[DFT-r2SCAN] Mg2O8Si3 in C2/m, monoclinic: theoretical min. direct gap = 6.68 eV
[r2SCAN+rVV10] Ga4LaNiRu2 in R-3m, rhombohedral, (10-10) facet, 6.0 Å film (remark: doubtful: it includes the strain energy of another functional's geometry): γ_surf = 1.90 J m-2
[r2SCAN+rVV10] BaS5Sn2 in Pccn, orthorhombic, at 600 K: phonon frequency below which 50% of the heat is carried for a grain size of 100 nm = 38 cm^-1, phonon frequency below which 90% of the heat is carried for a grain size of 100 nm = 141 cm^-1
[DFT-HSE06] KF·2H2O in Pmc21, orthorhombic, V_{F} defect: (+/-) thermodynamic transition level above the valence band edge = 5.74 eV, (+/-) thermodynamic transition level below the conduction band edge = 1.53 eV
[DFT-r2SCAN] hexagonal BaS3Ti in P63/mmc, hexagonal (remark: elastically unstable): theoretical density = 4.02 g/cm³
[r2SCAN+rVV10] Bi2Ge3Se6 in R3m, at 300 K (remark: metallic, and in good metals electrons carry most of the heat; the lattice part leaves out scattering by electrons, so may be too high): κ_lat (a axis) = 2.2 W/(m·K), lattice thermal conductivity along the b axis = 2.2 W/(m·K)
[r2SCAN+rVV10] P42/mnm MoO2(101) on I-42d AgAlTe2(101) (remark: this method failed a lab check: work of separation): ideal work of separation (W_sep) = 0.851 J m-2
[SevenNet-0 (machine-learned potential)] BaRh3Al2 in P6/mmm: E_form = -0.78 eV atom⁻¹
[DFT-r2SCAN] AsBa2GaPt6 in R-3m, rhombohedral (remark: metallic, and in good metals electrons carry most of the heat): bulk/shear modulus ratio = 4.10, vl = 3.53 km/s, shear wave velocity = 1.52 km/s, Debye velocity = 1.71 km/s, Debye temperature = 182 K, glass limit of κ_lat = 0.47 W/(m·K)
[DFT-r2SCAN] Cu2Pt3Ti2 in C2/m, monoclinic: ⟨ε2^inter⟩ (800–2500 nm) = 31
[DFT-r2SCAN] hP12-B2W, (10-10) facet, half a plane of B termination above W2B3: directionally averaged tensile surface stress = 1.6 N/m
[r2SCAN+rVV10] Ir(111)/CaWO4(001) (scheelite type) (remark: this method failed a lab check: a work of adhesion's change between two substrates): separation work = 0.66 J m-2, work of adhesion (capped at twice the metal surface energy) = 0.66 J m-2, equilibrium contact angle = 141 deg
[r2SCAN+SOC] BiSb2Sc4 in I-42d, tetragonal: mean density of states in a window of roughly ±0.4 eV centred on EF = 0.963 states/eV per atom
[DFT-r2SCAN] Sc2IrPdAl4 in Amm2: ⟨V_Bader⟩(Sc) = 11.6 Å3, ⟨V_Bader⟩(Ir) = 36.7 Å3, ⟨V_Bader⟩(Pd) = 31.2 Å3, ⟨V_Bader⟩(Al) = 11.7 Å3
[r2SCAN+U] B2FeLi2MnO6 in Cc, monoclinic: electron effective mass mn* (density of states) = 0.74 m0, effective conduction band density of states (300 K) = 1.6e+19 per cm³, E(next same-spin CB) − E(lowest CB) = 0.18 eV, hole effective mass = 26 m0, mh* (DOS) = 16 m0, effective valence band density of states (300 K) = 1.6e+21 per cm³
[DFT-r2SCAN] Pt5Sn in C2/m: Pt 5d projected DOS at the Fermi level (states/eV per Pt atom) = 0.88, Sn 5s projected DOS at the Fermi level (states/eV per Sn atom) = 0.067, Sn 5p projected DOS at the Fermi level (states/eV per Sn atom) = 0.17
[DFT-r2SCAN] Co2MnSi in Imm2, orthorhombic, (112) facet: γ_surf = 1.94 J m-2
[DFT-HSE06] C18Ca in P-62m, hexagonal: theoretical band gap = 0.00 eV
[MACE-MPA-0 (machine-learned potential)] Al5Ni6Si in Cmmm, orthorhombic: volume = 11.8 A^3/atom
[r2SCAN+U] F5K3NpO2 in I41/a, tetragonal: net magnetic moment μ = 0.09 Bohr magnetons per atom
[PET-OMat-S (machine-learned potential)] As2SbSn4 in Ama2, orthorhombic: volume = 31.8 A^3/atom
[r2SCAN+rVV10] OSe4Sr5 in I4, tetragonal: EFG Vzz (O) = -1.14 ×10²¹ V/m², electric field gradient asymmetry η at the oxygen nucleus = 0.00, magnitude of the O quadrupole coupling constant = 0.707 MHz, highest NQR transition frequency for O = 0.212 MHz, EFG Vzz (Se) = -2.78 ×10²¹ V/m², electric field gradient asymmetry η at the selenium nucleus = 0.18
[DFT-HSE06] baddeleyite (O2Zr), Mg_{Zr}–Sc_{Zr} center: (-/3-) thermodynamic transition level above the valence band edge = 1.63 eV, (-/3-) thermodynamic transition level below the conduction band edge = 3.58 eV
[DFT-r2SCAN] B3Be3F4NaO9Sr3 in R3m, rhombohedral: powder SHG coefficient = 0.84 pm/V, largest nonlinear optical coefficient d with fundamental and second harmonic polarised in the same direction = 1.18 pm/V, Miller's ratio = 0.255 pm/V